Simulation summary

Ba2GeTe4 (Ama2); r2SCAN+rVV10 and r2SCAN; wavenumber of the most intense infrared band 128 cm⁻¹; integrated molar absorption coefficient of the strongest IR band 167 km/mol; sum of infrared (IR) band intensities 904 km/mol; frequency of the highest polar LO mode 229 cm⁻¹
tellurium (R-3), fluorine at a substitutional site, in the growth that favours it most; r2SCAN+rVV10 with HSE06 band edges; charge-state +1 formation energy (EF at the VB maximum) 0.88 eV; charge-state -1 formation energy (EF at the VB maximum) 1.22 eV
Cd2MnI5Cl (Cm), +3% uniaxial strain along [100], other dimensions held; MVS; maximum local spin moment 4.515 μB
MnFe2B4 (Immm); r2SCAN with spin–orbit coupling; MAE density 0.70 MJ/m³; anisotropy energy E_ani 0.081 meV per magnetic atom
K3BiSe4 (Cmmm); DFT-PBEsol; D_calc 4.385 g/cc; mean nearest-neighbour distance 3.040 angstrom; a 10.52 angstrom; lattice constant b 12.68 angstrom; c 3.647 angstrom; avg. 1NN shell distance (K site) 3.323 angstrom
ZnIn2GaSn2 (Ibam); DFT-r2SCAN; Zn-3d N(EF) per eV per Zn atom 0.011; In-5s N(EF) per eV per In atom 0.14; In-5p N(EF) per eV per In atom 0.31; Ga-4s N(EF) per eV per Ga atom 0.14; Ga-4p N(EF) per eV per Ga atom 0.28; Sn-5s N(EF) per eV per Sn atom 0.069
Si0.68B0.27Zr0.05O0.59N0.85 glass; r2SCAN+rVV10 (remark: a learned potential made the glass); harmonic cV at 500 K 0.962 J/g·K; harmonic cV at 600 K 1.04 J/g·K
CaMg2LaAg4 (R-3m); r2SCAN+D3(BJ)+SOC; electronic density of states near the Fermi level (within about 0.4 eV) 0.542 states/eV per atom